Calculated properties

Nd3SbO7 (space group Cmcm)
functional: r²SCAN
hole polaron level above the VBM: 1.41 eV
stabilisation energy of the self-trapped hole relative to the delocalised hole: 0.452 eV

θ-Al2O3
functional: r²SCAN
hole polaron level above the VBM: 2.08 eV
stabilisation energy of the self-trapped hole relative to the delocalised hole: 0.683 eV

spinel ZnIn2O4
functional: r²SCAN
hole polaron level above the VBM: 0.83 eV
stabilisation energy of the self-trapped hole relative to the delocalised hole: 0.197 eV

coesite (SiO2) (space group C2/c)
functional: r²SCAN
hole polaron level above the VBM: 1.96 eV
stabilisation energy of the self-trapped hole relative to the delocalised hole: 0.595 eV